First-principles data

HfZr₅C₅ (C2/m) by r²SCAN -> field gradient Vzz (Hf) -1.05 ×10²¹ V/m², field gradient's asymmetry (Hf) 0.03, quadrupole coupling size (Hf) 85.9 MHz, highest NQR line (Hf) 18.4 MHz
C10H10BrF6N2P (P21/c) by r2SCAN+rVV10 -> field gradient Vzz (P) 0.50 ×10²¹ V/m², field gradient's asymmetry (P) 0.18, field gradient Vzz (N) -2.65 ×10²¹ V/m², field gradient's asymmetry (N) 0.10, quadrupole coupling size (N) 1.31 MHz, highest NQR line (N) 1.02 MHz
FrLi5(BO3)2 (C2/c) by r²SCAN -> field gradient Vzz (Fr) -18.9 ×10²¹ V/m², field gradient's asymmetry (Fr) 0.99, field gradient Vzz (B) 2.66 ×10²¹ V/m², field gradient's asymmetry (B) 0.12, quadrupole coupling size (B) 2.61 MHz, highest NQR line (B) 1.31 MHz
LaPdPt2 (P4/mmm) by r²SCAN -> field gradient Vzz (La) -4.42 ×10²¹ V/m², field gradient's asymmetry (La) 0.00, quadrupole coupling size (La) 22.0 MHz, highest NQR line (La) 4.72 MHz, field gradient Vzz (Pd) -11.2 ×10²¹ V/m², field gradient's asymmetry (Pd) 0.00
Cu2MnAlSe4 (I-42m) by r²SCAN -> field gradient Vzz (Cu) 0.30 ×10²¹ V/m², field gradient's asymmetry (Cu) 0.00, quadrupole coupling size (Cu) 1.57 MHz, highest NQR line (Cu) 0.786 MHz, field gradient Vzz (Mn) 1.24 ×10²¹ V/m², field gradient's asymmetry (Mn) 0.00
SrPd₃Ag₉ (C2/m) by r²SCAN -> field gradient Vzz (Sr) 1.28 ×10²¹ V/m², field gradient's asymmetry (Sr) 0.81, quadrupole coupling size (Sr) 9.45 MHz, highest NQR line (Sr) 1.49 MHz
RbTl₂TiI₆ (P1) by r2SCAN+U+rVV10 -> field gradient Vzz (Rb) 1.64 ×10²¹ V/m², field gradient's asymmetry (Rb) 0.17, quadrupole coupling size (Rb) 5.31 MHz, highest NQR line (Rb) 2.67 MHz, field gradient Vzz (Ti) 8.12 ×10²¹ V/m², field gradient's asymmetry (Ti) 0.07
C₇H₅BrO₂ (C2/c) by r2SCAN+rVV10 -> field gradient Vzz (Br) 76.8 ×10²¹ V/m², field gradient's asymmetry (Br) 0.19, quadrupole coupling size (Br) 574 MHz, highest NQR line (Br) 288 MHz
K(O2)F2 (C2/m) by r2SCAN+rVV10 -> field gradient Vzz (K) -1.20 ×10²¹ V/m², field gradient's asymmetry (K) 0.45, quadrupole coupling size (K) 1.74 MHz, highest NQR line (K) 0.901 MHz, field gradient Vzz (O) -13.8 ×10²¹ V/m², field gradient's asymmetry (O) 0.57
Eu₂Sc₂Sn₂O (I4/mmm) by r²SCAN -> field gradient Vzz (Eu) 3.57 ×10²¹ V/m², field gradient's asymmetry (Eu) 0.00, quadrupole coupling size (Eu) 78.0 MHz, highest NQR line (Eu) 23.4 MHz, field gradient Vzz (Sc) -1.12 ×10²¹ V/m², field gradient's asymmetry (Sc) 0.03
Y4P2Se (R-3m) by r2SCAN+rVV10 -> field gradient Vzz (P) 0.66 ×10²¹ V/m², field gradient's asymmetry (P) 0.00, field gradient Vzz (Se) 0.60 ×10²¹ V/m², field gradient's asymmetry (Se) 0.00
ilmenite-type ZnGeO3 (R-3) by r²SCAN -> field gradient Vzz (Zn) 3.50 ×10²¹ V/m², field gradient's asymmetry (Zn) 0.00, quadrupole coupling size (Zn) 10.3 MHz, highest NQR line (Zn) 3.10 MHz, field gradient Vzz (Ge) 1.82 ×10²¹ V/m², field gradient's asymmetry (Ge) 0.00
CsNaZrCl₆ (P3̄1c) by r2SCAN+rVV10 -> field gradient Vzz (Cl) 5.92 ×10²¹ V/m², field gradient's asymmetry (Cl) 0.09, quadrupole coupling size (Cl) 11.7 MHz, highest NQR line (Cl) 5.86 MHz
Mn₄AlGe (Pmc2₁) by r²SCAN -> field gradient Vzz (Al) 1.66 ×10²¹ V/m², field gradient's asymmetry (Al) 0.85, quadrupole coupling size (Al) 5.90 MHz, highest NQR line (Al) 1.60 MHz, field gradient Vzz (Ge) -2.68 ×10²¹ V/m², field gradient's asymmetry (Ge) 0.27
CsPbInSe₃ (Cmcm) by r2SCAN+rVV10 -> field gradient Vzz (Cs) 3.18 ×10²¹ V/m², field gradient's asymmetry (Cs) 0.19, quadrupole coupling size (Cs) 0.264 MHz, highest NQR line (Cs) 0.056 MHz, field gradient Vzz (Pb) 13.1 ×10²¹ V/m², field gradient's asymmetry (Pb) 0.14
Na2LaYTe4 (P2/m) by r2SCAN+rVV10 -> field gradient Vzz (La) 1.35 ×10²¹ V/m², field gradient's asymmetry (La) 0.59, quadrupole coupling size (La) 6.71 MHz, highest NQR line (La) 1.38 MHz, field gradient Vzz (Y) 0.50 ×10²¹ V/m², field gradient's asymmetry (Y) 0.94
Ba2Mn2AlF11 (P32) by r2SCAN+U -> field gradient Vzz (Al) 1.49 ×10²¹ V/m², field gradient's asymmetry (Al) 0.39, quadrupole coupling size (Al) 5.27 MHz, highest NQR line (Al) 1.54 MHz
AgMg2GeTe4 (I-42m) by r2SCAN+rVV10 -> field gradient Vzz (Ag) 1.92 ×10²¹ V/m², field gradient's asymmetry (Ag) 0.00, field gradient Vzz (Mg) 0.16 ×10²¹ V/m², field gradient's asymmetry (Mg) 0.00, quadrupole coupling size (Mg) 0.792 MHz, highest NQR line (Mg) 0.238 MHz
BaPd₃Cu₂ (P6/mmm) by r²SCAN -> field gradient Vzz (Ba) 8.73 ×10²¹ V/m², field gradient's asymmetry (Ba) 0.00, quadrupole coupling size (Ba) 49.8 MHz, highest NQR line (Ba) 24.9 MHz, field gradient Vzz (Pd) -10.7 ×10²¹ V/m², field gradient's asymmetry (Pd) 0.36
YCuZn11 (C2/m) by r²SCAN -> field gradient Vzz (Y) -1.42 ×10²¹ V/m², field gradient's asymmetry (Y) 0.86, field gradient Vzz (Cu) -1.21 ×10²¹ V/m², field gradient's asymmetry (Cu) 0.37, quadrupole coupling size (Cu) 6.45 MHz, highest NQR line (Cu) 3.30 MHz
Nb₅MoMn₄ (P4/mmm) by r²SCAN -> field gradient Vzz (Mo) 3.60 ×10²¹ V/m², field gradient's asymmetry (Mo) 0.00, quadrupole coupling size (Mo) 1.92 MHz, highest NQR line (Mo) 0.575 MHz
BaMg₂OsH₈ (P4₂/mmc) by r²SCAN -> field gradient Vzz (Ba) -8.50 ×10²¹ V/m², field gradient's asymmetry (Ba) 0.10, quadrupole coupling size (Ba) 48.5 MHz, highest NQR line (Ba) 24.3 MHz, field gradient Vzz (Mg) 1.45 ×10²¹ V/m², field gradient's asymmetry (Mg) 0.37
Ti₂Pd₃Pt (Cmmm) by r²SCAN -> field gradient Vzz (Ti) 1.35 ×10²¹ V/m², field gradient's asymmetry (Ti) 0.24, quadrupole coupling size (Ti) 8.05 MHz, highest NQR line (Ti) 1.71 MHz
In2SnBi (P4/mmm) by r2SCAN+rVV10 -> field gradient Vzz (Bi) -20.0 ×10²¹ V/m², field gradient's asymmetry (Bi) 0.00, quadrupole coupling size (Bi) 204 MHz, highest NQR line (Bi) 34.0 MHz